amorphous zinc tin indium oxide (Sn/(Zn+Sn+In) = 0.37, In/(Zn+Sn+In) = 0.25)
functional: r²SCAN+rVV10
remark: a learned potential made the glass
density: 6.42 g/cm^3

CuZn13 (C2/m)
functional: r²SCAN
bare conduction-electron plasma energy Ep: 6.58 eV
smallest principal Drude plasma energy ħω_p: 6.02 eV
energy of the lowest plasmon mode: 12.41 eV
plasmonic figure of merit −ε′/ε″ at 633 nm: 0.90
fraction of incident sunlight absorbed by an opaque specimen: 20 %
luminous transmittance T_lum for a 10 nm thin film: 9 %

Co7Pt (Fm-3m)
functional: GGA-PBEsol
minority-spin electron-phonon coupling constant λ: 1.01
transport e-ph coupling strength of minority-spin electrons: 1.30

AgAuTe2 (P4/mmm)
functional: r²SCAN
E_f: 0.0 eV atom⁻¹